DFT results

formula; space group; functional; lowest optical vibration at Γ [cm⁻¹]
NiGeO3; R-3; DFT-r2SCAN; 179